DFT results

Compound; Space group; System; Method; Remark; Lowest stable q [e]
hexagonal lanthana; -; hafnium–vacancy complex (HfLa–VLa); HSE06; "Hf_La–v_La(-4) may not be converged; shallow levels aren't counted"; -4
polar orthorhombic hafnia; Pca2₁, orthorhombic; magnesium–vacancy complex (MgHf–VO); HSE06; shallow levels aren't counted; -4
ordered Hf₀.₅Zr₀.₅O₂; Pc, monoclinic; magnesium–silicon complex (MgHf–SiHf), long-range-ordered alloy; HSE06; "some electrons of Mg_Hf–Si_Hf(-4) may be the host's own; Mg_Hf–Si_Hf(-4) may not be converged; shallow levels aren't counted"; -4